Computed values

crystal; symmetry; theory; result
Mn2 Na1 O1 P1; #99; r2SCAN; "unit cell volume 86.75 Å³; number of formula units Z 1"
S4 Ta1 W1; #8; rev-vdW-DF2; "unit cell volume 220.9 Å³; number of formula units Z 2"
Ba2 Se3; #2; PET-OMAD-S (machine-learned potential); "unit cell volume 165.8 Å³; number of atoms in the cell 5; volume per atom 33.16 Å³"
C1 Cl1 O2 Pb1; #12; MACE-MPA-0 (machine-learned potential); unit cell volume (20 atoms) 356.0 Å³
Al6 As7 Bi1 In2; #156; GFN1-xTB (tight binding); "unit cell volume 389.8 Å³; number of atoms in the cell 16"
Co1 Cu4 Ni3; #42; r2SCAN; "unit cell volume (32 atoms) 355.0 Å³; volume per atom 11.09 Å³"
TiSiO4; Cmmm; PBEsol; "unit cell volume 109.3 Å³; number of formula units Z 2"
InGa3PBi3; Pmm2; PET-OMAD-S (machine-learned potential); "unit cell volume (8 atoms) 236.4 Å³; volume per atom 29.55 Å³"
Cl5 Cs2 Tl1; #107; TM; unit cell volume (16 atoms) 562.7 Å³
AgTlTe; Pnma; PET-OMAD-S (machine-learned potential); "unit cell volume (Z = 4) 322.8 Å³; volume per atom 26.90 Å³"
Au2 Pt1 Sc3; #123; MACE-MPA-0 (machine-learned potential); "unit cell volume 114.6 Å³; number of formula units Z 1; volume per atom 19.09 Å³"
Ca1 Ru1 Se5 Si1; #7; r2SCAN; "unit cell volume 1966 Å³; number of formula units Z 10; volume per atom 24.57 Å³"